Computed values

## Au3PtBa2 (Pmm2)
DFT (r2SCAN) results
calculated band gap Eg: 0.00 eV

## WScN3 (R3c), free holes
r2SCAN + SOC results
highest power factor normalised by the relaxation time at room temperature: 56 ×10¹⁰ W/(m K² s)
highest power factor normalised by the relaxation time at 600 K: 75 ×10¹⁰ W/(m K² s)
highest power factor normalised by the relaxation time at 900 K: 74 ×10¹⁰ W/(m K² s)

## Sc2Fe3Ga (R-3m)
DFT (r2SCAN) results
Ga 4p electron count per atom (filled states): 2.9
occupied Ga 4p band centre relative to EF: -2.92 eV

## 2H-MoSe2 (P63/mmc), Mo vacancy, in the growth that favours it most
r2SCAN+rVV10 with HSE06 band edges results
remark: The perfect crystal gains by a distortion that a defect or a carrier set off in another calculation, so it is probably unstable at 0 K, and these numbers are for the undistorted form
charge-state +2 formation energy (EF at the VB maximum): 4.03 eV
charge-state +1 formation energy (EF at the VB maximum): 3.45 eV
charge-state 0 formation energy (EF at the VB maximum): 3.59 eV
charge-state -1 formation energy (EF at the VB maximum): 4.06 eV
charge-state -2 formation energy (EF at the VB maximum): 5.11 eV
charge-state -3 formation energy (EF at the VB maximum): 6.40 eV